{"formula": "lead iron ruthenium oxide (Pb2FeRuO6)", "sg": "C2/m", "xc": "r2SCAN", "unit cell volume [Å³]": 245.8, "number of formula units Z": 2}
{"formula": "platinum beryllium silicide (PtBeSi3)", "sg": "R3m", "xc": "r2SCAN", "unit cell volume (hexagonal axes) [Å³]": 241.6, "number of formula units Z": 3}
{"formula": "RuAl2 intermetallic", "sg": "I4/mmm", "xc": "SCAN", "unit cell volume (Z = 2) [Å³]": 81.29}
{"formula": "Ta3PdIr2", "sg": "P4/mmm", "xc": "SOGGA11", "unit cell volume (Z = 1) [Å³]": 97.68}